Calculated properties

[r²SCAN+rVV10] C10H10CdCl4N2 in C2/c: average partial charge on nitrogen by Bader partitioning = -1.36 e, average partial charge on hydrogen by Bader partitioning = 0.23 e, average partial charge on cadmium by Bader partitioning = 1.22 e, average partial charge on carbon by Bader partitioning = 0.20 e, average partial charge on chlorine by Bader partitioning = -0.71 e
[r²SCAN+rVV10 with HSE06 band edges] cubic ZnS(111)A/Sb2Te2Se(0001) heterojunction, lattice match 2: valence band offset E_v(film) − E_v(substrate) = -0.816 eV, conduction band offset E_c(film) − E_c(substrate) = 2.38 eV
[r²SCAN with HSE06 band edges] AlF3 in P4/nmm, Ge on Al's site, site 2c at 0.25 0.25 0.09: E(+1/−1) - E_VBM = 5.84 eV, E_CBM - E(+1/−1) = 4.19 eV
[HSE06] Sc3GeN2 in P63/mmc, hexagonal: κ-weighted median phonon MFP (HSE06, BTE, 300 K) = 41.4 nm, relative contribution of four-phonon processes to the scattering of heat-carrying modes at 300 K, from the Boltzmann transport equation with HSE06 = 12.1 %
[r²SCAN+rVV10] SrSnSe2 in P21/m, monoclinic: formation energy per atom = -1.39 eV atom⁻¹
[r²SCAN] CaLaIr in P3m1, trigonal, lattice fixed to that of SrLaIr: frequency of the lowest Γ-point optical mode (negative values denote imaginary frequencies) = 77.59 cm⁻¹, 300 K lattice-scattering resistivity in the basal plane = 57.66 micro-ohm cm, c-axis ρ_e-ph at 300 K = 49.76 micro-ohm cm, EPC constant λ = 0.248, electron mean free path λ (300 K) = 7.428 nm
[r²SCAN] rock-salt HfN in Fm-3m, neutral Hf vacancy, Hf-rich: defect formation energy without geometry optimisation = 2.15 eV
[r²SCAN+rVV10] C18H12Br2N2Pd in P-1: formation energy per atom = -0.02 eV atom⁻¹
[r²SCAN+rVV10] GeTeSe in Immm, orthorhombic: mean atoms-in-molecules (AIM) basin volume for Ge = 17.9 Å3, mean atoms-in-molecules (AIM) basin volume for Te = 37.9 Å3, mean atoms-in-molecules (AIM) basin volume for Se = 34.2 Å3
[r²SCAN with HSE06 band edges] Ag2HfF6 in P-62m, hexagonal, Ta substitutional on Hf (Ta_Hf) (remark: further charges may be stable): E(+1/0) - E_VBM = 3.60 eV
[r²SCAN+rVV10] Eu4Bi2O in I4/mmm, tetragonal: density of states at the Fermi energy = 0.073 per eV per atom
[r²SCAN] YIrIn2 in Cmcm, orthorhombic: interband part of Im ε(ω) at a photon energy of 3 eV = 16, interband part of Im ε(ω) at a photon energy of 5 eV = 8.1
[r²SCAN+rVV10] SnGeTeSe in R3m, rhombohedral: volume per atom = 27.6 A^3/atom
[optPBE-vdW] CuAuInAlTe4 in I-4, tetragonal, +1.6% biaxial strain parallel to (110), zero out-of-plane strain: strain energy = 4.700 meV atom⁻¹, average in-plane stress (tensile positive) = 1.503 GPa
[r²SCAN] TaCoAu in I4mm, tetragonal: T_CW = -252 K
[r²SCAN] YSc4O in Cmcm, orthorhombic: Δ_SC = 0.096 meV, superconducting London penetration depth = 110 nm, SC coherence length (ξ) = 330 nm, electronic specific heat coefficient γ including electron-phonon enhancement = 17 mJ/(K² mol of formula units), N_↑(E_F) + N_↓(E_F) = 0.84 per eV per atom, plasma frequency = 2.3 eV